- orthorhombic MnFe$_{2}$Pt$_{3}$Ni$_{6}$ (space group Pmm2, no. 25): GGA-PBEsol cell volume V (Z = 1) 143.9 Å³
- trigonal TaWFe$_{4}$ (space group P$\bar{3}$m1, no. 164): GGA-PBEsol (remark: doubtful) cell volume V 144.7 Å³, number of atoms in the cell 12
- Hg4SSe2Te (space group P3m1): PBE+D3(BJ) cell volume V 240.2 Å³, number of atoms in the cell 8
- cubic Ba$_{2}$ZrSnO$_{6}$ (space group Fm$\bar{3}$m, no. 225): rigid-ion Morse (force field) cell volume V 575.8 Å³, number of formula units Z 4
- KRhHg3 (space group Pm-3m): r2SCAN meta-GGA cell volume V 144.6 Å³, number of formula units Z 1, volume per atom 28.91 Å³
- tetragonal CdSn$_{3}$S$_{4}$ (space group P4/mmm, no. 123): DFT-LDA cell volume V (8 atoms) 177.9 Å³
- In2Te (space group Fmm2): CHGNet 0.3.0 (machine-learned potential) (remark: doubtful: it relaxed to a cell whose proportions differ from the given one's by over 8%) cell volume V (Z = 4) 403.3 Å³, volume per atom 33.60 Å³
- tetragonal dimolybdenum nitride: GGA-PBEsol cell volume V (12 atoms) 141.0 Å³
- rhombohedral NaScS$_{2}$ (space group R$\bar{3}$m, no. 166): HSE06 hybrid DFT cell volume V (hexagonal axes, Z = 3) 241.5 Å³, volume per atom 20.12 Å³
- trigonal Zr$_{2}$Si$_{6}$C$_{5}$Ge$_{3}$ (space group P3m1, no. 156): PET-MAD-S 1.6 (machine-learned potential) cell volume V 233.9 Å³, number of formula units Z 1
- tetragonal BaLaMnF$_{7}$ (space group I4mm, no. 107): r2SCAN+U cell volume V 303.6 Å³, number of atoms in the cell 20
- trigonal CaGaSiH (space group P3m1, no. 156): GGA-PBE cell volume V 70.08 Å³, number of atoms in the cell 4
- tetragonal terbium phosphate (space group I4$_{1}$/amd, no. 141): r2SCAN meta-GGA cell volume V 289.9 Å³, number of formula units Z 4
- HgZnS2 (space group P63mc): r2SCAN meta-GGA cell volume V 180.9 Å³, number of atoms in the cell 8
- hexagonal NbV$_{2}$ (space group P6$_{3}$/mmc, no. 194): r2SCAN meta-GGA cell volume V (12 atoms) 180.9 Å³, volume per atom 15.07 Å³
- orthorhombic Sc$_{2}$VAsO$_{8}$ (space group Amm2, no. 38): PET-OMat-S (machine-learned potential) cell volume V 323.7 Å³, number of formula units Z 2
- orthorhombic CsCeCdSe$_{3}$ (space group Cmcm, no. 63): rVV10 cell volume V 805.0 Å³, number of formula units Z 4
- beta-brass (CuZn) (space group Pm-3m): rVV10 cell volume V 26.41 Å³, number of formula units Z 1
- cubic Pd2ScHg (space group No. 225): r2SCAN meta-GGA cell volume V (Z = 4) 279.7 Å³, volume per atom 17.48 Å³
- cubic YGaF$_{6}$ (space group Fm$\bar{3}$m, no. 225): r2SCAN+D3(BJ)-ATM cell volume V 531.7 Å³, number of formula units Z 4
- Cs3YbBr6 (space group P42/m): r2SCAN+rVV10 cell volume V 744.4 Å³, number of formula units Z 2
- Mg3STe2 (space group P3m1): SevenNet-l3i5 (machine-learned potential) cell volume V 182.3 Å³, number of formula units Z 1, volume per atom 30.39 Å³
- cubic Co$_{4}$Hf$_{3}$Ga (space group Im$\bar{3}$m, no. 229): MACE-MPA-0 (machine-learned potential) cell volume V (16 atoms) 234.5 Å³
- triclinic C$_{18}$H$_{24}$CuN$_{6}$O$_{6}$ (space group P$\bar{1}$, no. 2): r2SCAN+rVV10 cell volume V 480.7 Å³, number of atoms in the cell 55